orthorhombic Zr₃N₃I₂ [#71]
functional: r2SCAN+rVV10
net moment: 0.00 μB/formula unit

tetragonal Ni₂PtPd₂Fe₅ [#99]
functional: DFT (r2SCAN)
remark: another spin order may be lower
net moment: 17.80 μB/formula unit

tetragonal Nb₂Ti₂PbBa₂KO₁₂ [#115]
functional: DFT (r2SCAN)
net moment: 0.00 μB/formula unit

hexagonal NiYAs [#194]
functional: DFT (PBEsol)
net moment: 0.00 μB/formula unit

Mo3Sb7 [Im-3m]
functional: r2SCAN+D4
net moment: 0.00 μB/formula unit

trigonal Ga₆Au₂Ni [#164]
functional: DFT (r2SCAN)
net moment: 0.00 μB/formula unit

tetragonal beryllium molybdate (BeMoO₄) [#82]
functional: r2SCAN+rVV10
net moment: 0.00 μB/formula unit

monoclinic Sn₂Se₃S [#5]
functional: r2SCAN+rVV10
net moment: 0.00 μB/formula unit

RuIrCo [Imm2]
functional: optB88-vdW
net moment: 0.59 μB/formula unit

rhombohedral cadmium phosphorus triselenide (Cd₂P₂Se₆) [#148]
functional: r2SCAN+rVV10
net moment: 0.00 μB/formula unit

trigonal LuGeTaO₆ [#149]
functional: r2SCAN+rVV10
net moment: 0.00 μB/formula unit

monoclinic titanium(IV) carbonate (Ti(CO₃)₂) [#14]
functional: r2SCAN+rVV10
net moment: 0.00 μB/formula unit

CuHg2GaSe4 [I-42m]
functional: hybrid DFT (HSE06)
net moment: 0.00 μB/formula unit

orthorhombic HfK₂O₃ [#63]
functional: DFT (r2SCAN)
net moment: 0.00 μB/formula unit

tetragonal PtPdTm₂As₂ [#115]
functional: DFT (r2SCAN)
remark: another spin order may be lower
net moment: 3.63 μB/formula unit

monoclinic VMoNb₂O₈ [#6]
functional: revTPSS
remark: another spin order may be lower
net moment: 2.16 μB/formula unit